Calculated properties

AgCuPdF6 (P42nm, No. 102) by r2SCAN => root-mean-square displacement of fluorine along the c axis at 298 K 0.125 Å, rms displacement of F perpendicular to c at 298 K 0.139 Å
SrSiO3 (P-1), interstitial O, in the growth that favours it most by r²SCAN with HSE06 band edges => defect formation energy at the valence band maximum (q = +1) 1.75 eV, defect formation energy at the valence band maximum (q = 0) 2.55 eV, defect formation energy at the valence band maximum (q = -1) 5.25 eV, defect formation energy at the valence band maximum (q = -2) 8.42 eV
Ti2NbZn3 (P4/mmm) by r2SCAN => unscreened plasma frequency 4.69 eV, Fermi velocity v_F (rms) 5.22 ×10⁵ m/s, ρλ 12.2 ×10⁻¹⁶ Ω m², ħω_p,min 3.08 eV, maximum Drude plasma frequency 5.31 eV, product of bulk resistivity and mean free path (ρ_0λ) along the optimal axis 9.54 ×10⁻¹⁶ Ω m²
Rb3SeO4F (P-43m, No. 215) by SevenNet-0 (machine-learned potential) => minimum optical phonon frequency ω_min at the Γ point (imaginary modes negative) 30.75 cm-1
Ti3Ni (Cmcm, No. 63) by r2SCAN => V_zz(Ni) -4.65 ×10²¹ V/m², EFG asymmetry parameter η at the Ni site 0.30, magnitude of e²qQ/h at the Ni site 18.2 MHz, highest Ni NQR frequency 9.23 MHz
Y2Mg15Zn2 (R-3m, No. 166) by r2SCAN => V_zz(Y) 1.24 ×10²¹ V/m², EFG asymmetry parameter η at the Y site 0.00, V_zz(Zn) -2.01 ×10²¹ V/m², EFG asymmetry parameter η at the Zn site 0.00, magnitude of e²qQ/h at the Zn site 5.92 MHz, highest Zn NQR frequency 1.77 MHz
Ca3MgPa2N6 (C2/m) by r2SCAN => electron density-of-states effective mass 1.2 m_e, effective density of states in the conduction band at 300 K 3.2e+19 per cm³, CB1–CB2 separation 0.26 eV, valence-band hole effective mass 1.6 m_e, m*_DOS,h 2.7 m_e, hole effective density of states (Nv) at 300 K 1.1e+20 per cm³
Sc2InGaN4 (P2/m) by r2SCAN => bulk modulus K 209 GPa